DFT results

When SrCa3TeS3 (Amm2) is calculated with PET-MAD-S 1.6 (machine-learned potential), the volume of the unit cell (16 atoms) is 425.0 Å³ and the volume per atom is 26.56 Å³.
When Zr8Ni2AlGa (P422) is calculated with hybrid DFT (HSE06), the volume of the unit cell (12 atoms) is 233.9 Å³.
When bcc Fe (Im-3m) is calculated with DFT (LDA), the volume of the unit cell is 20.81 Å³, the number of atoms in the cell is 2 and the volume per atom is 10.40 Å³.
We ran DFT (r2SCAN) on La2Al (Pnma) and found that its volume of the unit cell (12 atoms) is 369.0 Å³.
We ran SevenNet-0 (machine-learned potential) on Li3ScBi2 (P-3m1) and found that its volume of the unit cell (Z = 1) is 126.9 Å³ and its volume per atom is 21.15 Å³.
When Ga2PBi (I-42d) is calculated with DFT (LDA), the volume of the unit cell (16 atoms) is 389.6 Å³.
We ran OFR2 on Ti3NbAl2C2 (P3m1) and found that its volume of the unit cell is 110.9 Å³ and its number of atoms in the cell is 8.
When ReMoO6 (P4/mmm) is calculated with PET-MAD-S 1.6 (machine-learned potential), the volume of the unit cell is 106.9 Å³ and the number of atoms in the cell is 8.
We ran r²SCANh on ZrMo2O8 (Pmn21) and found that its volume of the unit cell (Z = 2) is 395.8 Å³.
When K2Sr(OH)2Se·6H2O (P4mm) is calculated with r²SCAN+rVV10, the volume of the unit cell (Z = 1) is 254.5 Å³.
We ran rev-vdW-DF2 on TaPtS2Te2 (P2/m) and found that its volume of the unit cell (Z = 1) is 138.7 Å³.
When Y2AsSe (P4/mmm) is calculated with r²SCAN+rVV10, the volume of the unit cell is 95.84 Å³ and the number of formula units Z is 1.
We ran PET-MAD-S 1.6 (machine-learned potential) on TaWMoP3 (Cm) and found that its volume of the unit cell (12 atoms) is 178.6 Å³ and its volume per atom is 14.88 Å³.
When Pr4IrAl (F-43m) is calculated with DFT (r2SCAN), the volume of the unit cell is 2775 Å³, the number of formula units Z is 16 and the volume per atom is 28.91 Å³.
When Bi2Ge3O9 (P63/m) is calculated with rev-vdW-DF2, the volume of the unit cell (Z = 2) is 423.9 Å³.
We ran DFT (r2SCAN) on Y5Te (P4/mmm) and found that its volume of the unit cell is 186.5 Å³ and its number of atoms in the cell is 6.
We ran DFT (r2SCAN) on Tl2Mn2AsS6 (C2/m) and found that its volume of the unit cell (22 atoms) is 491.0 Å³.
We ran DFT (r2SCAN) on BiNbSe2 (R-3m) and found that its volume of the unit cell (hexagonal axes) is 295.7 Å³, its number of formula units Z is 3 and its volume per atom is 24.64 Å³.
We ran optB86b-vdW on wurtzite CdS (P63mc) and found that its volume of the unit cell is 101.3 Å³ and its number of formula units Z is 2.
When InAlPSb (P21/m) is calculated with DFT (r2SCAN), the volume of the unit cell is 184.2 Å³, the number of atoms in the cell is 8 and the volume per atom is 23.02 Å³.
We ran DFT (LDA) on Pt2GeSi (Cm) (remark: doubtful: it relaxed to a cell whose proportions differ from the given one's by over 8%) and found that its volume of the unit cell is 131.0 Å³ and its number of formula units Z is 2.
When BiZnO2Cl (P21/m) is calculated with DFT (r2SCAN), the volume of the unit cell is 186.3 Å³ and the number of atoms in the cell is 10.
When InAsS (Pnma) is calculated with vdW-DF3-opt2, the volume of the unit cell (Z = 4) is 295.3 Å³.
We ran r²SCAN+U on FeF3 (P2221) and found that its volume of the unit cell is 88.24 Å³ and its number of formula units Z is 2.